Task: estimate the DFT (r2SCAN) result for Co10 Cu1 Ni1 in Cm (remark: another spin order may be lower).
Answer: magnetic moment per formula unit 18.16 μB

Q: What does DFT (r2SCAN) give for Cu1 O10 P2 Ti2 in P21/c?
A: The total magnetic moment is 1.00 μB per formula unit.

Task: estimate the DFT (r2SCAN) result for Co3Si in Cmcm (remark: the magnetic order is undecided).
Answer: magnetic moment 3.43 μB per formula unit

Task: estimate the DFT (r2SCAN) result for BaAcTe2 in R-3m.
Answer: net magnetic moment 0.00 μB/formula unit